DFT results

Mn$_{3}$Ir (P6$_{3}$/mmc, hexagonal) was studied in r2SCAN meta-GGA, where its net magnetic moment equals 4.01 μB/formula unit.
Within r2SCAN+rVV10, Cs$_{2}$TlBiCl$_{6}$ (Fm$\bar{3}$m, cubic) is found to have a net magnetic moment of 0.00 μB per formula unit.
Within r2SCANh, Li$_{11}$AgZr$_{4}$Nb$_{4}$Te$_{8}$O$_{48}$ (P1, triclinic) is found to have a magnetic moment of 0.00 μB/formula unit.
Hf$_{2}$MoC$_{3}$ (P$\bar{3}$m1, trigonal) was studied in r2SCAN meta-GGA, where its total spin moment equals 0.00 μB per formula unit.
Within DFT (PBE), Hf$_{3}$Co$_{7}$Be$_{2}$ (R$\bar{3}$m, rhombohedral) is found to have a net moment m per formula unit of 2.66 μB.
KVO2(SO4)·H2O (P21/c) was studied in HSE06 hybrid DFT, where its total magnetic moment equals 0.00 μB per formula unit.
Within r2SCAN meta-GGA, tetragonal Cu5AgBe3Al (P4mm, no. 99) is found to have a net magnetic moment of 0.00 μB/formula unit.
PdInSn$_{2}$ (P4/mmm, tetragonal) was studied in r2SCAN+rVV10, where its magnetic moment equals 0.00 μB per formula unit.
Within MS2, rock-salt MnO (Fm-3m) (remark: in its own antiferromagnetic order) is found to have a total magnetic moment of 0.00 μB/formula unit.
Bi2Te (P-3m1) was studied in r2SCAN+rVV10, where its net magnetic moment equals 0.00 μB/formula unit.
Within r2SCAN meta-GGA, Hf$_{2}$N$_{2}$Te (P2$_{1}$/m, monoclinic) is found to have a net magnetic moment of 0.00 μB per formula unit.
Cs2CuAlCl5F (P-1) was studied in r2SCAN meta-GGA, where its magnetic moment equals 0.00 μB/formula unit.
Within DFT (PBEsol), SrBi$_{3}$Fe$_{3}$TiO$_{12}$ (R3, rhombohedral) (remark: other calculations of this phase find no net moment) is found to have a net moment of 11.0 μB/formula unit.
GdAlWO$_{6}$ (Pc, monoclinic) was studied in r2SCAN+U (remark: the magnetic order is undecided), where its total spin moment per formula unit equals 7.00 μB.
Within DFT (PBE), MgNi$_{3}$C$_{2}$ (P6$_{4}$22, hexagonal) is found to have a net moment of 0.00 μB/formula unit.
Ru$_{4}$ZnSi$_{3}$ (Im$\bar{3}$m, cubic) was studied in r2SCAN meta-GGA, where its magnetic moment equals 0.00 μB per formula unit.
Within r2SCAN meta-GGA, Rb2KLaF6 (P21/c) is found to have a net magnetic moment of 0.00 μB per formula unit.
Fe$_{3}$Sn (Fm$\bar{3}$m, cubic) was studied in r2SCAN meta-GGA, where its magnetic moment equals 7.59 μB/formula unit.
Within r2SCAN+rVV10, RbNpCl6 (P-31c) is found to have a magnetic moment of 0.00 μB per formula unit.
AcAg3(PO4)3 (Fm-3c) was studied in r2SCAN meta-GGA, where its total spin moment equals 0.00 μB/formula unit.
Within r2SCAN meta-GGA, MgCdPt2O6 (R3) is found to have a total spin moment of 0.00 μB per formula unit.
Ac$_{2}$NbO$_{4}$N (Pnma, orthorhombic) was studied in r2SCAN+rVV10, where its magnetic moment per formula unit equals 0.00 μB.
Within r2SCAN meta-GGA, Mg$_{3}$Cu$_{4}$In$_{2}$ (R$\bar{3}$m, rhombohedral) is found to have a magnetic moment per formula unit of 0.00 μB.
Within r2SCAN+rVV10, NaGaSe$_{2}$ (I4/mcm, tetragonal) is found to have a magnetic moment of 0.00 μB/formula unit.
Within r2SCAN meta-GGA, ScNiZn (Pnma) is found to have a net moment per formula unit of 0.00 μB.
Within DFT (PBE), FeCoPdMn (Pmmm) (remark: another spin order may be lower) is found to have a net magnetic moment of 8.58 μB/formula unit.
Within r2SCAN meta-GGA, potassium chromium disulfide (R$\bar{3}$m, rhombohedral) is found to have a net magnetic moment of 3.0 μB per formula unit.
K$_{2}$ZrSiO$_{5}$ (P4/nmm, tetragonal) was studied in r2SCAN meta-GGA, where its total magnetic moment per formula unit equals 0.00 μB.
ScO(NO$_{3}$) (I4, tetragonal) was studied in r2SCAN+rVV10, where its total magnetic moment equals 0.00 μB/formula unit.
Within r2SCAN+rVV10, K$_{2}$Ag$_{2}$HfTe$_{4}$ (C222, orthorhombic) is found to have a magnetic moment of 0.00 μB/formula unit.
SnP (I4mm) was studied in r2SCAN meta-GGA, where its magnetic moment equals 0.00 μB per formula unit.
Cr$_{2}$MoO$_{9}$ (Cmmm, orthorhombic) was studied in PBE+rVV10L, where its magnetic moment equals 0.41 μB per formula unit.